DFT results

Compound  Space group  Case  Method  Remark  Result
Ga2TeSe4  I4/m  point defect I_Se, defect formation energy minimized over growth conditions  r²SCAN+rVV10 with HSE06 band edges  further charges may be stable  defect formation energy ΔHD,q (q = +1, EF = EV) 0.78 eV; defect formation energy ΔHD,q (q = 0, EF = EV) 2.36 eV; defect formation energy ΔHD,q (q = -1, EF = EV) 4.70 eV
K3Ge(OH)S3·H2O  P-1  point defect v_O, 2i site at (0.46, 0.51, 0.21), in equilibrium with the host's decomposition products  r²SCAN with HSE06 band edges  further charges may be stable  defect formation energy ΔHD,q (q = +2, EF = EV) -1.11 eV; defect formation energy ΔHD,q (q = +1, EF = EV) 0.94 eV; defect formation energy ΔHD,q (q = 0, EF = EV) 1.24 eV
BaInGaF6  P3m1  point defect F_i, defect formation energy minimized over growth conditions  r²SCAN with HSE06 band edges  -  defect formation energy ΔHD,q (q = +1, EF = EV) -0.40 eV; defect formation energy ΔHD,q (q = 0, EF = EV) 2.19 eV; defect formation energy ΔHD,q (q = -1, EF = EV) 3.66 eV
Sc6TeO12  R-3  point defect v_Te, defect formation energy minimized over growth conditions  r²SCAN with HSE06 band edges  further charges may be stable  defect formation energy ΔHD,q (q = -2, EF = EV) 13.50 eV; defect formation energy ΔHD,q (q = -3, EF = EV) 16.44 eV; defect formation energy ΔHD,q (q = -4, EF = EV) 19.10 eV; defect formation energy ΔHD,q (q = -5, EF = EV) 21.66 eV; defect formation energy ΔHD,q (q = -6, EF = EV) 24.55 eV
Sr3WN4  Pmn2_1  point defect La_Sr, 4b site (0.24, 0.33, 0.5), under growth conditions most favorable to the defect  r²SCAN with HSE06 band edges  -  defect formation energy ΔHD,q (q = +1, EF = EV) -1.75 eV; defect formation energy ΔHD,q (q = 0, EF = EV) 1.12 eV
2H-tin disulfide  P-3m1  point defect F_S, defect formation energy minimized over growth conditions  r²SCAN+rVV10 with HSE06 band edges  -  defect formation energy ΔHD,q (q = +1, EF = EV) -1.04 eV; defect formation energy ΔHD,q (q = -1, EF = EV) 3.26 eV
lithium tantalate  Pnma  point defect Ta_i, defect formation energy minimized over growth conditions  r²SCAN with HSE06 band edges  From another starting structure this defect rearranged the whole cell, so a lower form exists, its energies are upper limits, and its levels may be wrong  defect formation energy ΔHD,q (q = +2, EF = EV) -3.79 eV; defect formation energy ΔHD,q (q = +1, EF = EV) -0.36 eV
Mg2TeSe  I-42d  point defect Nd_Mg, defect formation energy minimized over growth conditions  r²SCAN+rVV10 with HSE06 band edges  further charges may be stable  defect formation energy ΔHD,q (q = +1, EF = EV) -0.85 eV; defect formation energy ΔHD,q (q = 0, EF = EV) 1.62 eV; defect formation energy ΔHD,q (q = -1, EF = EV) 5.47 eV